{"formula": "Rh2PtZn8", "sg": "Immm", "xc": "DFT-r2SCAN", "nearest neighbours (Zn–Zn) [Å]": 2.51, "nearest neighbours (Rh–Zn) [Å]": 2.56, "nearest neighbours (Pt–Zn) [Å]": 2.59}
{"formula": "monoclinic RbZnInAs₂", "sg": "C2/m", "xc": "r2SCAN+rVV10", "mean Bader charge (Rb) [e]": 0.78, "mean Bader charge (Zn) [e]": 0.53, "mean Bader charge (In) [e]": 0.74, "mean Bader charge (As) [e]": -1.03}
{"formula": "Kr", "sg": "Fm-3m", "case": "+2% biaxial strain in the (111) plane", "xc": "DD-RSH-CAM", "theoretical band gap [eV]": 12.58, "measured": "unstrained Kr (solid, Fm-3m): band gap 11.7 eV"}
{"formula": "hexagonal YAu₄Sn", "sg": "P6/mmm", "xc": "PET-OMat-S (machine-learned potential)", "formation energy [eV per atom]": -0.49}